DFT results

AcBr6CsIn2 [R3, no. 146] by r2SCAN+rVV10 shifted to the HSE06 gap => photon energy hν at the 1 per micron onset of direct absorption 4.06 eV, computed onset energy in excess of the band gap E_g 0.21 eV, photon energy hν at the 10 per micron onset of direct absorption 4.11 eV, absorption coefficient at 589 nm from direct transitions 0.00 per μm, η_max of an ideal 0.5 μm thick solar cell (direct transitions only) 0.0 %
C12H10Cl2N6S2Zn [C2/c, no. 15] by r2SCAN+rVV10 shifted to the HSE06 gap => photon energy hν at the 1 per micron onset of direct absorption 3.19 eV, computed onset energy in excess of the band gap E_g 0.36 eV, photon energy hν at the 10 per micron onset of direct absorption 3.24 eV, absorption coefficient at 589 nm from direct transitions 0.00 per μm, η_max of an ideal 0.5 μm thick solar cell (direct transitions only) 2.5 %
NaScSn2Cl8 [P2/m] by r2SCAN+rVV10 shifted to the HSE06 gap => photon energy hν at the 1 per micron onset of direct absorption 3.62 eV, computed onset energy in excess of the band gap E_g 0.11 eV, photon energy hν at the 10 per micron onset of direct absorption 3.93 eV, absorption coefficient at 589 nm from direct transitions 0.00 per μm, η_max of an ideal 0.5 μm thick solar cell (direct transitions only) 0.8 %
CaZrO3 [R-3] by r2SCAN shifted to the HSE06 gap => photon energy hν at the 1 per micron onset of direct absorption 6.56 eV, computed onset energy in excess of the band gap E_g 0.03 eV, photon energy hν at the 10 per micron onset of direct absorption 6.66 eV, absorption coefficient at 589 nm from direct transitions 0.00 per μm, η_max of an ideal 0.5 μm thick solar cell (direct transitions only) 0.0 %